First-principles data

HSE06 predicts that ScTaO4 (space group C2/m) has a mean distance from the Ta site to its 6 nearest neighbours of 2.006 Å.